Calculated properties

## WFeSi [F-43m, cubic], 57Fe Mössbauer effect
DFT (r2SCAN) results
isomer shift against α-iron (Fe): -0.39 mm/s
quadrupole splitting (Fe): 0.00 mm/s